Ga2NAs (P-4m2), +4.5% shear strain between [110] and [001] by DFT-r2SCAN -> lowest optical-branch frequency at the BZ center (negative for an imaginary mode) 68.64 cm⁻¹
Cd2Hg3S3Se2 (Imm2), +2.4% biaxial strain in the (001) plane by Stillinger-Weber (force field) -> lowest optical-branch frequency at the BZ center (negative for an imaginary mode) 43.80 cm⁻¹
Ga3Al3B2As8 (R3m) by DFT-r2SCAN -> lowest optical-branch frequency at the BZ center (negative for an imaginary mode) 35.95 cm⁻¹, average lattice thermal conductivity at room temperature 20.29 W m-1 K-1, κ_L perpendicular to c at room temperature 23.93 W m-1 K-1, c-axis component of the lattice thermal conductivity tensor at room temperature 13.00 W m-1 K-1, Tr(κ_L)/3 at room temperature with zero isotopic mass variance 20.57 W m-1 K-1
SnF2Cl2 (P2/c), P = 4.5 GPa by HSE06+D3(BJ) -> lowest optical-branch frequency at the BZ center (negative for an imaginary mode) 73.12 cm⁻¹
LiInSb (P-3m1) by PET-OMat-S (machine-learned potential) -> lowest optical-branch frequency at the BZ center (negative for an imaginary mode) 33.43 cm⁻¹
AsTe2 (C2/m), sheared by +4.5% between the [001] and [010] axes by DFT (LDA) -> lowest optical-branch frequency at the BZ center (negative for an imaginary mode) 46.75 cm⁻¹
K2TlAsI6 (R3) by DFT-PBEsol -> lowest optical-branch frequency at the BZ center (negative for an imaginary mode) 26.29 cm⁻¹
CsI3 (R-3m) by DFT-r2SCAN -> lowest optical-branch frequency at the BZ center (negative for an imaginary mode) 37.72 cm⁻¹, ⟨ε_∞⟩ 4.054, orientationally averaged refractive index in the long-wavelength limit 2.014, n_e − n_o 0.773
ZrAuAl (P63/mmc), +3% uniaxial strain along [11-20] by DFT-HSE06 -> lowest optical-branch frequency at the BZ center (negative for an imaginary mode) -97.12 cm⁻¹
α-NbPd3, (110) biaxial strain, ε = -1% by PET-OMat-S (machine-learned potential) -> lowest optical-branch frequency at the BZ center (negative for an imaginary mode) 149.0 cm⁻¹
InGaPSb (Pmm2), (100) biaxial strain, ε = +3% by DFT-r2SCAN -> lowest optical-branch frequency at the BZ center (negative for an imaginary mode) 63.55 cm⁻¹, average lattice thermal conductivity at room temperature 16.27 W m-1 K-1, Tr(κ_L)/3 at room temperature with zero isotopic mass variance 16.51 W m-1 K-1
Cd3Zn3S2Se4 (P3m1), +1.6% [1-100] uniaxial strain, lateral dimensions fixed by DFT-HSE06 -> lowest optical-branch frequency at the BZ center (negative for an imaginary mode) 26.32 cm⁻¹
CsGaS2-mC16 (C2/c) by DFT-r2SCAN -> lowest optical-branch frequency at the BZ center (negative for an imaginary mode) 34.00 cm⁻¹, ⟨ε_∞⟩ 3.529, orientationally averaged refractive index in the long-wavelength limit 1.879
SiAs (I4mm), with the lattice vectors of GeAs by DFT-PBEsol -> lowest optical-branch frequency at the BZ center (negative for an imaginary mode) 179.0 cm⁻¹, ab-plane electron-phonon resistivity at room temperature 6.652 uOhm cm, phonon-limited electrical resistivity ρ_c at room temperature 44.65 uOhm cm, electron-phonon coupling parameter 0.435, mean free path l_e of conduction electrons at room temperature 12.87 nm
Mn3Ge4S3Se4 (R3m) by SevenNet-l3i5 (machine-learned potential) (remark: not the ground state) -> lowest optical-branch frequency at the BZ center (negative for an imaginary mode) -65.16 cm⁻¹
CaCu4As2 (R-3m) by PET-OMAD-S (machine-learned potential) -> lowest optical-branch frequency at the BZ center (negative for an imaginary mode) 67.23 cm⁻¹
VRuIrPt (Pmmm) by DFT-PBEsol -> lowest optical-branch frequency at the BZ center (negative for an imaginary mode) 54.22 cm⁻¹
B1 ZnSe, (001) biaxial strain, ε = +1% by DFT (LDA) -> lowest optical-branch frequency at the BZ center (negative for an imaginary mode) 63.78 cm⁻¹
Ti2VSi2 (P4/mbm) by DFT-r2SCAN -> lowest optical-branch frequency at the BZ center (negative for an imaginary mode) 148.2 cm⁻¹
InAl2P2Sb (I-4m2) by DFT-r2SCAN -> lowest optical-branch frequency at the BZ center (negative for an imaginary mode) 74.94 cm⁻¹, average lattice thermal conductivity at room temperature 30.94 W m-1 K-1, κ_L perpendicular to c at room temperature 35.86 W m-1 K-1, Tr(κ_L)/3 at room temperature with zero isotopic mass variance 31.35 W m-1 K-1
Mn3Pb (P63/mmc) by HISS (remark: doubtful) -> lowest optical-branch frequency at the BZ center (negative for an imaginary mode) 62.73 cm⁻¹
CH3SiNO (Pnma), P = 6 GPa by HSE06+D3(BJ) -> lowest optical-branch frequency at the BZ center (negative for an imaginary mode) 81.98 cm⁻¹
KTaAs2 (I-42d), (001) biaxial strain, ε = +1.6% by DFT-HSE06 -> lowest optical-branch frequency at the BZ center (negative for an imaginary mode) 24.94 cm⁻¹
K2TiTeO6 (Fm-3m) by DFT-PBEsol -> lowest optical-branch frequency at the BZ center (negative for an imaginary mode) 156.1 cm⁻¹, ⟨ε_∞⟩ 5.446, orientationally averaged refractive index in the long-wavelength limit 2.334, n_e − n_o 0.000